Task: estimate the r2SCAN result for BeZn₃TeS₃ in Cm, monoclinic.
Answer: CBM effective mass 0.25 m_e

Task: estimate the HSE06+SOC result for electrons in MgSc2SnO6 in R3.
Answer: Seebeck coefficient S at T = 600 K and doping concentration 1e+18 cm⁻³ -502 μV K⁻¹, Seebeck coefficient S at T = 600 K and doping concentration 1e+19 cm⁻³ -307 μV K⁻¹ and Seebeck coefficient S at T = 600 K and doping concentration 1e+20 cm⁻³ -132 μV K⁻¹

Task: estimate the r2SCAN result for Na₄InNp₃N₈ in C2/m, monoclinic.
Answer: magnetic moment 0.12 Bohr magnetons per atom

Task: estimate the HSE06@PBE result for wolframite InTaO₄ in P2/c, monoclinic (sheared by +1.5% between the [100] and [010] axes).
Answer: computed band-gap energy 5.45 eV

Q: What does r2SCAN+D3(BJ) give for a 2D sheet of ZrSe₃ in P2₁/m, monoclinic (thickness 1 layer)?
A: The energy of cleavage is 0.36 J/m².

Task: estimate the r2SCAN result for amorphous Si78La22 oxynitride with 47% N (remark: a learned potential made the glass).
Answer: ε(0) 11.018

Task: estimate the r2SCAN+rVV10 with HSE06 band edges result for Te on Se's site in Mg2TeSe in I-42d.
Answer: number of singly occupied orbitals in the +1 charge state 1 and number of singly occupied orbitals in the 0 charge state 0.00

Q: What does HSE12s give for MoGeO₂ in R3̄m, rhombohedral (-3% uniaxial deformation along [112̄0], cell otherwise fixed)?
A: The lowest optical phonon frequency at Γ (imaginary shown as negative) is 85.93 1/cm.

Task: estimate the r2SCAN+rVV10 result for Cs3PaSn2S6 in C2/m.
Answer: mean net atomic charge of Cs from Bader analysis 0.79 e, mean net atomic charge of Pa from Bader analysis 2.31 e, mean net atomic charge of Sn from Bader analysis 1.10 e and mean net atomic charge of S from Bader analysis -1.15 e

Q: What does r2SCAN give for SiO₂ in C222₁, orthorhombic?
A: The maximum e33 over all directions is 0.04 C/m2, the maximum longitudinal piezoelectric coefficient d33* is 0.7 pC/N, the highest piezoelectric d constant for shear deformation is 4.8 pC/N, the magnitude of the hydrostatic piezoelectric coefficient dh is 0.0 pC/N, the maximum longitudinal piezoelectric voltage coefficient is 19.9 mV m/N and the max. thickness-mode k² is 0.1 %.

Q: What does PET-OMAD-S+D3(BJ) (machine-learned potential) give for Ba3SrC8 in C2?
A: The lowest optical phonon frequency at Γ (imaginary shown as negative) is 53.93 1/cm.

Task: estimate the r2SCAN result for LaRhPtAl₂ in P4/nmm, tetragonal.
Answer: ωp 3.71 eV, rms Fermi velocity ⟨v_F²⟩^(1/2) 4.49 ×10⁵ m/s, interconnect figure of merit ρλ 17.6 ×10⁻¹⁶ Ω m², min. plasma freq. 2.83 eV, maximum Drude plasma frequency 4.08 eV and ρλ along the most favorable axis 14.4 ×10⁻¹⁶ Ω m²

Q: What does PBEsol give for HfMnPdRh in F4̄3m, cubic (remark: without LO-TO splitting)?
A: The highest optical phonon frequency at Γ is 194 1/cm.

Q: What does vdW-DF-cx give for Ti₂ZrCo₃ in P4/mmm, tetragonal (keeping the Hf₂ZrCo₃ lattice) (remark: doubtful)?
A: The magnetic moment is 0.32 Bohr magnetons per atom.

Task: estimate the r2SCAN+U result for MgCoSn2V3(PO4)6 in P1.
Answer: volume per atom 12.7 Å³ per atom

Experimentally, BaTiO3 (P4mm) has an electron mass of 6.5 m_e (n-type).
Q: What does mTASK give for orthorhombic BaTiO₃ (sheared by +3% between the [010] and [100] axes)?
A: The CBM effective mass is 0.88 m_e.

Q: What does HSE06 give for a (112̄0) slab of Ba₂CaAu in R3m, rhombohedral (8.9 Å thick film)?
A: The electron work function is 2.35 eV.

Task: estimate the r2SCAN+rVV10 result for a-Hf-Lu-O (cation ratio Hf:Lu = 53:47) (remark: a learned potential made the glass).
Answer: density 9.34 g/cm³

Q: What does r2SCAN with HSE06 band edges give for an In-site vacancy (v_In) in wolframite-type InVO₄ in P2/c, monoclinic (under the most favorable growth conditions for the defect)?
A: The defect formation energy of the -3 charge state for EF at the valence band edge is 8.55 eV.

Task: estimate the HSE06 result for a (211) slab of SrTe₃O₈ in P4₂/m, tetragonal (terminated by half a plane of O, with Te (out of TeO), O (out of TeO), half a plane of O and SrO beneath, from the bulk band edges).
Answer: surface IP 6.53 eV

Q: What does r2SCAN give for NiO in P4₂/mmc, tetragonal?
A: The lowest optical phonon frequency at Γ (imaginary shown as negative) is 219.8 1/cm.

Q: What does r2SCAN+rVV10 give for YRhBi₂ in I4/mmm, tetragonal?
A: The unscreened intraband plasma energy is 4.28 eV, the minimum Drude plasma frequency over polarization directions is 3.27 eV, the first (lowest) plasmon energy is 14.32 eV, the plasmonic figure of merit −ε′/ε″ at 633 nm is 0.33, the solar absorptance at zero transmittance is 37 % and the luminous transmittance T_lum for a 10 nm thin film is 30 %.

Q: What does r2SCAN give for Sr₂Zn₄GaSn₃ in P4̄m2, tetragonal?
A: The zz component of the Sr electric-field-gradient tensor in its principal axis system is 2.01 ×10²¹ V/m², the Sr quadrupolar asymmetry parameter ηQ is 0.32, the Sr quadrupolar coupling constant CQ (absolute value) is 14.8 MHz, the highest nuclear quadrupole resonance frequency of strontium is 2.45 MHz, the zz component of the Ga electric-field-gradient tensor in its principal axis system is -8.47 ×10²¹ V/m² and the Ga quadrupolar asymmetry parameter ηQ is 0.00.

Task: estimate the r2SCAN+rVV10 with HSE06 band edges result for NbIr(100) [P4/mmm]/La₂O₃(0001) [P3̄m1], lattice match 3 (remark: this method failed a lab check: a barrier's change between two metals on one substrate).
Answer: ΦBn 0.788 eV and ΦBp 4.49 eV